{"formula": "Ta3Nb8", "sg": "C2/m, no. 12", "xc": "r2SCAN", "ωp [eV]": 6.86, "Fermi-surface rms average of vF [×10⁵ m/s]": 4.93, "figure of merit ρ0λ [×10⁻¹⁶ Ω m²]": 5.64, "minimum unscreened plasma frequency [eV]": 6.71, "ωp,max [eV]": 7.04, "product of resistivity and electron mean free path along the most favourable axis [×10⁻¹⁶ Ω m²]": 5.38}
{"formula": "Tl2AgGaF6", "sg": "Fm-3m, no. 225", "xc": "r2SCAN", "energy above the convex hull [meV atom⁻¹]": 0.0, "E_coh per atom [eV per atom]": 3.75, "density [g cm⁻³]": 7.31, "ΔHf (incl. SOC) [eV per atom]": -2.189}
{"formula": "Cd7S4Te3", "sg": "R3m, no. 160", "xc": "PET-OMat-S (machine-learned potential)", "C44 [GPa]": 12.95, "ν_VRH": 0.341, "longitudinal sound speed in the polycrystalline material [km/s]": 3.505, "transverse wave speed cT in a polycrystalline solid [km/s]": 1.720, "elastic Debye temperature θD [K]": 184.6}
{"formula": "La5PSb4", "sg": "I4/mmm", "case": "+3.6% biaxial strain in the (001) plane", "xc": "r2SCAN", "cell volume per atom [Å^3/atom]": 36.0}